DFT results

elpasolite Cs2NaYF6, gap: HSE06, wavelength: 193, thickness: 500 by an independent-particle absorption spectrum (r²SCAN+rVV10, shifted to HSE06's gap) => computed energy of the absorption threshold above the fundamental gap 0.03 eV, optical constant n at 193 nm 1.61, birefringence (λ = 193 nm) 0.000